DFT results

GGA-PBEsol gives Ti2PdPt intermetallic [Pmm2] a unit-cell volume (4 atoms) of 60.31 Å³.
PET-OMat-S (machine-learned potential) gives ZrNbAg2 intermetallic [Amm2] a cell volume (Z = 2) of 150.7 Å³ and a volume per atom of 18.84 Å³.
PBE0 predicts that 2-MnP4 [P-1] has a unit-cell volume of 142.5 Å³, a number of formula units Z of 2 and a volume per atom of 14.25 Å³.
r²SCAN gives the yttrium zinc hydride Y7Zn2H10 [I4/mmm] a unit cell volume (Z = 2) of 533.9 Å³ and a volume per atom of 14.05 Å³.
PET-OMat-S (machine-learned potential) predicts that As2In3P [Pm] has a unit cell volume (12 atoms) of 342.7 Å³.
r²SCAN gives GdCuAl [P-62m] a cell volume V (Z = 3) of 173.6 Å³.
GGA-PBEsol predicts that Bi2InMgMn4Pd8 [C2/m] has a volume of the unit cell (32 atoms) of 520.2 Å³.
r²SCAN predicts that BiEuFS2 [P4/nmm] has a cell volume V (10 atoms) of 220.6 Å³.
r²SCAN+U predicts that the lithium manganese chloride Li2MnCl5 [Cm] has a unit cell volume (Z = 2) of 374.1 Å³ and a volume per atom of 23.38 Å³.
MACE-MPA-0 (machine-learned potential) gives YCo3Ir2 intermetallic [P6/mmm] a unit cell volume of 92.75 Å³ and a number of atoms in the cell of 6.
r²SCAN gives O7Si4Te [P-3] a conventional cell volume of 1467 Å³, a number of atoms in the cell of 72 and a volume per atom of 20.37 Å³.
OFR2 predicts that TaIrCu intermetallic [Cmcm] has a volume of the unit cell (12 atoms) of 180.0 Å³.
r²SCAN predicts that Zr2TiGeO8 [Imm2] has a cell volume of 272.5 Å³ and a number of atoms in the cell of 24.
HSE gives Ba2HPPd [P2_1/m] a unit cell volume (10 atoms) of 255.7 Å³.
B3LYP gives CrB-type scandium monosilicide a unit-cell volume of 147.2 Å³ and a number of atoms in the cell of 8.
r²SCAN predicts that PtCu intermetallic [P3m1] has a cell volume (6 atoms) of 81.95 Å³ and a volume per atom of 13.66 Å³.
HSE predicts that Al4N2PAs [R3m] has a conventional cell volume (hexagonal axes) of 370.4 Å³, a number of atoms in the cell of 24 and a volume per atom of 15.43 Å³.
r²SCAN gives antifluorite lithia a volume of the conventional unit cell (Z = 4) of 95.62 Å³.
r²SCAN gives NbRu2NiAl2 intermetallic [Amm2] a conventional cell volume of 165.2 Å³ and a number of atoms in the cell of 12.
SevenNet-l3i5 (machine-learned potential) predicts that LaYNb2O8 [P2] has a volume of the conventional unit cell of 160.7 Å³ and a number of formula units Z of 1.
r²SCAN+rVV10 gives CuSeSnTe2Y [Cmcm] a unit-cell volume (Z = 4) of 626.2 Å³.
r²SCAN+U predicts that the lutetium vanadium fluoride LuVF6 [Imma] has a conventional cell volume (32 atoms) of 658.6 Å³.
PET-OMAD-S (machine-learned potential) gives Hf6PtAl2 [P-62m] a cell volume V (Z = 1) of 177.6 Å³.
r²SCAN gives the strontium gold arsenide SrAuAs2 [Cmcm] a unit cell volume of 377.9 Å³, a number of atoms in the cell of 16 and a volume per atom of 23.62 Å³.
MACE-MPA-0 (machine-learned potential) predicts that LiYSTe [P3m1] has a cell volume V of 109.6 Å³ and a number of atoms in the cell of 4.
HSE gives CaCuF8LiZr [I-4] a conventional cell volume (Z = 2) of 295.4 Å³ and a volume per atom of 12.31 Å³.
HSE predicts that the ruthenium copper platinum oxide Ru2CuPtO8 [Immm] has a unit-cell volume of 244.8 Å³ and a number of formula units Z of 2.
AM05 gives the zirconium tin oxide ZrSnO4 [Pmma] a volume of the unit cell of 247.8 Å³, a number of formula units Z of 2 and a volume per atom of 20.65 Å³.
GGA-PBEsol predicts that Pt2Pd3Zn2 [C2/m] has a conventional cell volume of 199.9 Å³ and a number of formula units Z of 2.
r²SCAN predicts that LaCu2Ge2 [I4/mmm] has a volume of the unit cell of 180.8 Å³, a number of formula units Z of 2 and a volume per atom of 18.08 Å³.
r²SCAN gives the zirconium aluminum tin antimonide Zr10AlSnSb4 [I422] a unit cell volume (Z = 2) of 700.5 Å³ and a volume per atom of 21.89 Å³.
r²SCAN predicts that strontium digermanide (SrGe2) [I4_1/amd] has a unit cell volume of 305.2 Å³, a number of atoms in the cell of 12 and a volume per atom of 25.43 Å³.